compound, space group, case, functional, remark, result
monoclinic BaUTiO6 (barium uranium titanium oxide), "P21/c, #14", "(011)-oriented surface, top layer Ba, then O, O and TiO", DFT (r2SCAN), -, surface energy 0.86 J/m2
fcc platinum, -, +3% [111] uniaxial strain, DFT (r2SCAN), -, "resistivity times mean free path, ρλ (in the basal plane) 3.510 10⁻¹⁶ Ω m²; resistivity times mean free path, ρλ (along c) 4.222 10⁻¹⁶ Ω m²; energy relative to the unstrained cell 6.547 meV/atom; uniaxial stress, positive in tension 5.047 GPa"
xenotime terbium orthophosphate, -, "Tb_i, under the most favorable growth conditions for the defect", r²SCAN with HSE06 band edges, -, formation energy with Fermi level in mid gap 6.37 eV
tetragonal CuHg2AlSe4 (copper mercury aluminum selenide), "I-42m, #121", -, PET-OMat-S (machine-learned potential), -, shear modulus (Hill average) 19.28 GPa; Young's modulus (Hill average) 51.32 GPa; elastic constant C11 65.33 GPa; elastic constant C12 41.12 GPa; elastic constant C13 43.75 GPa; elastic constant C33 68.52 GPa
tetragonal Ba-Sr-Zn compound Ba2SrZn, "P4/mmm, #123", -, PET-MAD-S 1.6 (machine-learned potential), -, energy of formation -0.10 eV/atom
rhombohedral Ga2AlB2As5, "R3m, #160", "R3m ordering, 30% unlike pairs", DFT-PBEsol, -, energy relative to the R3m order with 40% unlike pairs 2.086 meV/atom
tetragonal CaLaS2 (calcium lanthanum sulfide), "P4/mmm, #123", -, DFT (r2SCAN), -, interband ε2 (3 eV) 0.64; interband ε2 (5 eV) 4.0
AgNbO3/NaSb0.75Ta0.25O3 heterojunction on a (001) GdScO3 substrate, -, -, a dielectric-dependent hybrid+SOC, -, hole barrier from the first layer into the second 1.30 eV; calculated first layer's gap 2.27 eV; calculated second layer's gap 3.91 eV
orthorhombic Hg2Zn3Se4Te(010) surface, "Imm2, #44", film 6.3 angstroms in thickness, GAM, doubtful: it includes the strain energy of another functional's geometry, surface energy 0.21 J/m2
tetragonal PaNpO6 (protactinium neptunium oxide), "I4/mmm, #139", -, DFT (r2SCAN), -, nearest neighbours (Np–O) 1.92 Å; nearest neighbours (Pa–O) 1.97 Å
tetragonal UNi2B2C(001) surface, "I4/mmm, #139", "top layer UC, then B and, on the other side, top layer B, then 2 Ni", DFT (r2SCAN), -, mean surface energy 2.14 J/m²; mean tensile surface stress averaged over directions 1.2 N/m
monoclinic C18H16FNO, "P21, #4", -, r²SCAN+rVV10, -, electron mass (along a) 1.8 m_e; electron mass (along b) 2.9 m_e
tetragonal Cu2GeSb2S6, "I-42m, #121", -, hybrid DFT (HSE06), -, calculated band gap 1.66 eV
α-aluminium oxide, "R-3c, #167", nearest-neighbor Zr_Al–Hf_Al pair, DFT (r2SCAN), -, binding energy (positive if they attract) (Hf_Al(+1) + Zr_Al(+1) → Hf_Al–Zr_Al(+2)) -0.31 eV; binding energy (positive if they attract) (Hf_Al(+1) + Zr_Al(0) → Hf_Al–Zr_Al(+1)) 0.83 eV; binding energy (positive if they attract) (Hf_Al(0) + Zr_Al(0) → Hf_Al–Zr_Al(0)) 1.72 eV; binding energy (positive if they attract) (Hf_Al(0) + Zr_Al(-1) → Hf_Al–Zr_Al(-1)) 2.31 eV; binding energy (positive if they attract) (Hf_Al(-1) + Zr_Al(-1) → Hf_Al–Zr_Al(-2)) 2.00 eV
SrCo(SeO4)2, R-3, -, r²SCAN+U, -, Curie temperature 1.2 K; mean field temperature 2.1 K; Curie Weiss temperature 2.1 K; magnon bandwidth 0.54 meV; spin wave stiffness 0.87 meV Å²; exchange stiffness 0.01 pJ/m
hexagonal Ca2Ru12P7 (calcium ruthenium phosphide), "P-6, #174", -, DFT (r2SCAN), -, permittivity at 633 nm (ε1) 3.8; permittivity at 633 nm (ε2) 25